First-principles data

1. Cs2RhPb4 in No. 140: DFT (r2SCAN) total spin moment 0.00 μB per formula unit
2. In2Hf7N8 in No. 187: DFT (r2SCAN) magnetic moment 0.00 μB/formula unit